Computed values

| Crystal | Symmetry | Case | Functional | Remark | Average volume per atom [A^3/atom] |
|---|---|---|---|---|---|
| LaFeF6 | Fm-3m | -0.8% biaxial strain in the (110) plane | r2SCAN | - | 19.3 |
| Mo2ZrN | Cmmm | - | HISS | - | 14.4 |
| MgTi4GaN2 | P-6m2 | - | r2SCAN | - | 13.7 |
| VPdAu | #15 | - | r2SCAN | - | 15.6 |
| RbTlCuAuI4 | #5 | ε_[100] = +0.5%, uniaxial | r2SCAN+D3(BJ) | - | 37.8 |
| CoGaSn | #216 | - | LDA | - | 16.2 |
| A-site-ordered perovskite EuCu3Mn4O12 | - | - | r2SCAN+U | - | 9.6 |
| 2H-molybdenum diselenide | - | - | revPBE | it relaxed far from the starting structure | 30.9 |
| In3Al3S2Te4 | #8 | - | HSE06+D3 | - | 31.5 |
| CuTaF6 | #12 | - | r2SCAN+rVV10 | - | 13.4 |
| ordered Zr0.5Ti0.5Sb0.5As0.5 | #187 | - | r2SCAN | - | 20.8 |
| RbSn2Br5 | #140 | - | r2SCAN0 | - | 33.7 |
| TlSe-type In0.5Ga0.5Te | #140 | biaxially strained by -3% in the (100) plane | PBEsol | - | 27.4 |
| TiAl3Cu12 | Fmm2 | +0.5% uniaxial strain along [100] | PET-OMAD-S (machine-learned potential) | - | 12.1 |
| SrZn2In2 | I4/mmm | - | r2SCAN | - | 24.2 |
| Rb5KF6 | #12 | - | r2SCAN | - | 21.8 |